First-principles data

At the r2SCAN+rVV10 level, barium diselenide (BaSe2) [#15] shows a unit cell volume (Z = 4) of 395.6 Å³.
At the r2SCAN+rVV10 level, BiIn2Sb [#122] shows a unit-cell volume of 579.4 Å³, a number of atoms in the cell of 16 and a volume per atom of 36.21 Å³.
According to r2SCAN+rVV10, CaCsSb [#129] has a unit cell volume of 255.5 Å³, a number of atoms in the cell of 6 and a volume per atom of 42.59 Å³.
At the DFT-HSE06 level, BFeO4Pb [#62] shows a unit cell volume (Z = 4) of 376.0 Å³.
According to HISS+SOC, AtCa2O6Rb [#148] has a conventional cell volume (hexagonal axes, 30 atoms) of 495.6 Å³ and a volume per atom of 16.52 Å³.
According to DFT-r2SCAN, TiBe2B4 [Immm] has a cell volume of 110.9 Å³, a number of formula units Z of 2 and a volume per atom of 7.920 Å³.
At the DFT (LDA) level, copper gallium disulfide (CuGaS2) [#166] shows a volume of the unit cell (hexagonal axes, Z = 3) of 222.9 Å³.
According to DFT-r2SCAN, Ni5Ge2 [P63cm] has a unit cell volume (42 atoms) of 482.2 Å³.
At the PET-OMat-S (machine-learned potential) level, In3Pd4SbSn2 [#156] shows a volume of the conventional unit cell (10 atoms) of 220.9 Å³ and a volume per atom of 22.09 Å³.
At the rVV10 level, C8H8O2Te2 [#2] shows a unit-cell volume (Z = 1) of 229.9 Å³.
At the DFT-r2SCAN level, CaPt2Sn [#194] shows a conventional cell volume of 162.7 Å³ and a number of atoms in the cell of 8.
At the DFT-PBEsol level, CdCu2SnTe3Se [Cm] shows a cell volume (Z = 2) of 447.9 Å³.
At the DFT (LDA) level, S3SiZn [#148] (remark: doubtful: it relaxed to a cell whose proportions differ from the given one's by over 8%) shows a unit cell volume (hexagonal axes, 30 atoms) of 494.5 Å³.
At the r2SCAN+rVV10 level, Cs3BAs2 [C2/c] shows a unit cell volume of 919.4 Å³, a number of formula units Z of 4 and a volume per atom of 38.31 Å³.
According to r2SCAN+rVV10, potassium fluoborate (KBF4) [#216] has a cell volume V of 385.4 Å³ and a number of formula units Z of 4.
According to PET-OMat-S (machine-learned potential), CdSSn [#11] (remark: doubtful: the cells may differ in a second way, such as a distortion that only some of them made, so their differences needn't come from the stated change) has a conventional cell volume of 163.6 Å³ and a number of formula units Z of 2.
According to r2SCAN+D3(BJ), AgC2Cs [#131] has a unit cell volume of 234.8 Å³ and a number of formula units Z of 2.
At the N12 level, Cd3Se3Te2Zn2 [#8] shows a unit-cell volume of 564.9 Å³, a number of atoms in the cell of 20 and a volume per atom of 28.24 Å³.
At the DFT-r2SCAN level, BaCaI4 [#65] shows a unit-cell volume of 595.3 Å³ and a number of formula units Z of 2.
At the DFT-r2SCAN level, Hg4Nb3S6 [P-62m] shows a unit cell volume (Z = 1) of 268.2 Å³.
At the DFT-HSE06 level, As2Ga2H3PSZn [#36] shows a volume of the conventional unit cell (40 atoms) of 741.2 Å³.
At the DFT-PBE level, BBe3Ir2Rh2 [#65] shows a volume of the unit cell (16 atoms) of 169.8 Å³.
At the r2SCAN+rVV10 level, PSi5Zn [#12] shows a conventional cell volume (28 atoms) of 547.1 Å³.
At the DFT-r2SCAN level, Al8Fe4Tb [#139] shows a volume of the conventional unit cell (26 atoms) of 380.1 Å³.
At the DFT-r2SCAN level, Sc35InSb18P18 [P3m1] shows a volume of the conventional unit cell (72 atoms) of 1589 Å³.
At the BEEF-vdW level, CaF2-type platinum dialuminide shows a unit cell volume of 211.6 Å³, a number of formula units Z of 4 and a volume per atom of 17.63 Å³.
At the r2SCAN+rVV10 level, Fr2PPd [#38] shows a unit cell volume (16 atoms) of 569.8 Å³ and a volume per atom of 35.61 Å³.
At the DFT-r2SCAN level, Li2Sr3SnSb4 [I-42d] shows a unit cell volume (40 atoms) of 1162 Å³.
According to PET-OMat-S (machine-learned potential), N2PV6 [#163] has a conventional cell volume (Z = 2) of 213.1 Å³ and a volume per atom of 11.84 Å³.
At the DFT-PBEsol level, lithium tellurate (Li2TeO4) [#63] shows a unit cell volume of 331.9 Å³ and a number of atoms in the cell of 28.
At the DFT-PBE level, Fe [Fm-3m] (remark: doubtful) shows a unit cell volume (4 atoms) of 40.96 Å³.
According to DFT-HSE06, Ca5Nb4O15 [#165] has a volume of the unit cell of 593.3 Å³ and a number of atoms in the cell of 48.